Calculated properties

* NbVRe2 in Fm-3m: MACE-MPA-0 (machine-learned potential) G_Hill 129.6 GPa, isotropic Young's modulus in the Voigt–Reuss–Hill (VRH) scheme 342.8 GPa, elastic constant C11 562.3 GPa, elastic constant C12 200.6 GPa, elastic constant C44 103.5 GPa, Poisson's ratio ν_H in the Hill approximation 0.322
* RbCdBiBr3Cl3 in P1: PET-OMAD-S (machine-learned potential) G_Hill 3.79 GPa, isotropic Young's modulus in the Voigt–Reuss–Hill (VRH) scheme 10.20 GPa, Poisson's ratio ν_H in the Hill approximation 0.347, polycrystalline P-wave velocity 2.020 km/s, polycrystalline transverse sound velocity 0.978 km/s, Debye characteristic temperature from elastic data 99.97 K
* Ca2GaSe4 in P2_1/c: PET-OMat-S (machine-learned potential) G_Hill 16.44 GPa, isotropic Young's modulus in the Voigt–Reuss–Hill (VRH) scheme 41.50 GPa, Poisson's ratio ν_H in the Hill approximation 0.262, polycrystalline P-wave velocity 3.505 km/s, polycrystalline transverse sound velocity 1.990 km/s, Debye characteristic temperature from elastic data 220.6 K
* TiCo6Al6 in Immm: PET-OMat-S (machine-learned potential) G_Hill 62.73 GPa, isotropic Young's modulus in the Voigt–Reuss–Hill (VRH) scheme 163.9 GPa, Poisson's ratio ν_H in the Hill approximation 0.306, polycrystalline P-wave velocity 6.350 km/s, polycrystalline transverse sound velocity 3.354 km/s, Debye characteristic temperature from elastic data 475.9 K
* PtMg3 in Pm-3m: PET-OMat-S (machine-learned potential) G_Hill 32.17 GPa, isotropic Young's modulus in the Voigt–Reuss–Hill (VRH) scheme 83.29 GPa, elastic constant C11 86.96 GPa, elastic constant C12 57.87 GPa, elastic constant C44 54.29 GPa, highest Gamma-point phonon wavenumber of the calculated cell 326.3 cm⁻¹
* B2NP in I-42d: PET-OMAD-S (machine-learned potential) G_Hill 204.6 GPa, isotropic Young's modulus in the Voigt–Reuss–Hill (VRH) scheme 474.7 GPa, elastic constant C11 472.3 GPa, elastic constant C12 119.6 GPa, elastic constant C13 118.1 GPa, elastic constant C33 440.0 GPa
* NbRuMo2 in F-43m: PET-OMAD-S (machine-learned potential) G_Hill 86.68 GPa, isotropic Young's modulus in the Voigt–Reuss–Hill (VRH) scheme 233.0 GPa, elastic constant C11 369.1 GPa, elastic constant C12 188.6 GPa, elastic constant C44 84.38 GPa, Poisson's ratio ν_H in the Hill approximation 0.344
* Sn2Zr2O in P4/mmm: SevenNet-0 (machine-learned potential) (remark: doubtful: the cell is unstable against strain in DFT) G_Hill 36.43 GPa, isotropic Young's modulus in the Voigt–Reuss–Hill (VRH) scheme 96.93 GPa, elastic constant C11 265.7 GPa, elastic constant C12 125.7 GPa, elastic constant C13 42.44 GPa, elastic constant C33 84.28 GPa
* V2Ru in Cmcm: MACE-MPA-0 (machine-learned potential) G_Hill 101.6 GPa, isotropic Young's modulus in the Voigt–Reuss–Hill (VRH) scheme 267.3 GPa, Poisson's ratio ν_H in the Hill approximation 0.316, polycrystalline P-wave velocity 6.739 km/s, polycrystalline transverse sound velocity 3.495 km/s, Debye characteristic temperature from elastic data 489.0 K
* Sc8In in I4/mmm: PET-OMat-S (machine-learned potential) G_Hill 23.86 GPa, isotropic Young's modulus in the Voigt–Reuss–Hill (VRH) scheme 62.48 GPa, elastic constant C11 93.11 GPa, elastic constant C12 24.94 GPa, elastic constant C13 45.83 GPa, elastic constant C33 71.34 GPa
* Zr2Nb2Cr6CoNi in P2/m: MACE-MPA-0 (machine-learned potential) G_Hill 66.11 GPa, isotropic Young's modulus in the Voigt–Reuss–Hill (VRH) scheme 177.8 GPa, Poisson's ratio ν_H in the Hill approximation 0.345, polycrystalline P-wave velocity 6.023 km/s, polycrystalline transverse sound velocity 2.930 km/s, Debye characteristic temperature from elastic data 403.4 K
* Na2AgI3 in Immm: DFT (PBEsol) G_Hill 9.86 GPa, isotropic Young's modulus in the Voigt–Reuss–Hill (VRH) scheme 25.94 GPa, Poisson's ratio ν_H in the Hill approximation 0.315, polycrystalline P-wave velocity 2.745 km/s, polycrystalline transverse sound velocity 1.426 km/s
* BaPd5Au7 in Imm2: PET-OMat-S (machine-learned potential) G_Hill 29.57 GPa, isotropic Young's modulus in the Voigt–Reuss–Hill (VRH) scheme 81.12 GPa, Poisson's ratio ν_H in the Hill approximation 0.371
* TaPd2Zn in P4/mmm: MACE-MPA-0 (machine-learned potential) G_Hill 65.83 GPa, isotropic Young's modulus in the Voigt–Reuss–Hill (VRH) scheme 174.4 GPa, elastic constant C11 243.0 GPa, elastic constant C12 120.8 GPa, elastic constant C13 132.2 GPa, elastic constant C33 231.8 GPa
* MgSnZn2Te4 in C2/m: PET-MAD-S 1.6 (machine-learned potential) G_Hill 25.59 GPa, isotropic Young's modulus in the Voigt–Reuss–Hill (VRH) scheme 65.64 GPa, Poisson's ratio ν_H in the Hill approximation 0.282, polycrystalline P-wave velocity 3.689 km/s, polycrystalline transverse sound velocity 2.031 km/s, Debye characteristic temperature from elastic data 226.8 K
* TiAlRu in Pmma: PET-OMAD-S (machine-learned potential) G_Hill 60.45 GPa, isotropic Young's modulus in the Voigt–Reuss–Hill (VRH) scheme 159.0 GPa, Poisson's ratio ν_H in the Hill approximation 0.315, polycrystalline P-wave velocity 5.822 km/s, polycrystalline transverse sound velocity 3.026 km/s, Debye characteristic temperature from elastic data 411.1 K
* TiCo2Al in P4/mmm: MACE-MPA-0 (machine-learned potential) G_Hill 82.98 GPa, isotropic Young's modulus in the Voigt–Reuss–Hill (VRH) scheme 215.0 GPa, elastic constant C11 246.4 GPa, elastic constant C12 159.0 GPa, elastic constant C13 121.7 GPa, elastic constant C33 279.4 GPa
* Cu2MgSnSSe3 in Cm: MACE-MPA-0 (machine-learned potential) G_Hill 19.29 GPa, isotropic Young's modulus in the Voigt–Reuss–Hill (VRH) scheme 51.77 GPa, Poisson's ratio ν_H in the Hill approximation 0.342, polycrystalline P-wave velocity 4.124 km/s, polycrystalline transverse sound velocity 2.023 km/s, Debye characteristic temperature from elastic data 235.4 K
* ScGa2Al2 in I4/mmm: SevenNet-l3i5 (machine-learned potential) G_Hill 6.23 GPa, isotropic Young's modulus in the Voigt–Reuss–Hill (VRH) scheme 18.17 GPa, elastic constant C11 83.55 GPa, elastic constant C12 78.17 GPa, elastic constant C13 55.42 GPa, elastic constant C33 94.68 GPa
* Hf6InGaN in F-43m: PET-OMat-S (machine-learned potential) G_Hill 40.88 GPa, isotropic Young's modulus in the Voigt–Reuss–Hill (VRH) scheme 110.8 GPa, highest Gamma-point phonon wavenumber of the calculated cell 482.8 cm⁻¹, formation energy referenced to the Fm-3m phases of Hf6In2N and Hf6Ga2N 6.156 meV per atom, Poisson's ratio ν_H in the Hill approximation 0.356, polycrystalline P-wave velocity 3.858 km/s
* SrLaAsS in R3m: MACE-MPA-0 (machine-learned potential) G_Hill 33.86 GPa, isotropic Young's modulus in the Voigt–Reuss–Hill (VRH) scheme 83.88 GPa, elastic constant C11 97.43 GPa, elastic constant C12 29.40 GPa, elastic constant C13 36.07 GPa, elastic constant C33 83.84 GPa
* HgZnSe2 in P6_3mc: PET-OMat-S (machine-learned potential) G_Hill 18.90 GPa, isotropic Young's modulus in the Voigt–Reuss–Hill (VRH) scheme 50.00 GPa, elastic constant C11 70.46 GPa, elastic constant C12 36.00 GPa, elastic constant C13 30.74 GPa, elastic constant C33 88.07 GPa
* PbSi7 in R3: PET-OMAD-S (machine-learned potential) G_Hill 42.11 GPa, isotropic Young's modulus in the Voigt–Reuss–Hill (VRH) scheme 104.1 GPa, elastic constant C11 114.1 GPa, elastic constant C12 33.45 GPa, elastic constant C13 40.65 GPa, elastic constant C33 139.1 GPa
* TiZnGa2 in P4/mmm: SevenNet-l3i5 (machine-learned potential) G_Hill 31.20 GPa, isotropic Young's modulus in the Voigt–Reuss–Hill (VRH) scheme 84.89 GPa, elastic constant C11 135.1 GPa, elastic constant C12 85.38 GPa, elastic constant C13 81.62 GPa, elastic constant C33 145.1 GPa
* TiCo2NiSi4 in Pm: SevenNet-0 (machine-learned potential) G_Hill 39.85 GPa, isotropic Young's modulus in the Voigt–Reuss–Hill (VRH) scheme 110.2 GPa, Poisson's ratio ν_H in the Hill approximation 0.383, polycrystalline P-wave velocity 6.209 km/s, polycrystalline transverse sound velocity 2.709 km/s, Debye characteristic temperature from elastic data 388.6 K
* TiMnAg6 in P4/mmm: MACE-MPA-0 (machine-learned potential) G_Hill 22.82 GPa, isotropic Young's modulus in the Voigt–Reuss–Hill (VRH) scheme 62.85 GPa, elastic constant C11 99.24 GPa, elastic constant C12 72.20 GPa, elastic constant C13 82.31 GPa, elastic constant C33 98.07 GPa
* Y5CS5 in C2/m: SevenNet-0 (machine-learned potential) G_Hill 39.24 GPa, isotropic Young's modulus in the Voigt–Reuss–Hill (VRH) scheme 100.4 GPa, Poisson's ratio ν_H in the Hill approximation 0.279, polycrystalline P-wave velocity 5.528 km/s, polycrystalline transverse sound velocity 3.060 km/s, Debye characteristic temperature from elastic data 361.0 K
* Na2AgAuTe2 in P-6m2: MACE-MPA-0 (machine-learned potential) G_Hill 9.11 GPa, isotropic Young's modulus in the Voigt–Reuss–Hill (VRH) scheme 24.81 GPa, elastic constant C11 80.81 GPa, elastic constant C12 54.87 GPa, elastic constant C13 13.06 GPa, elastic constant C33 22.43 GPa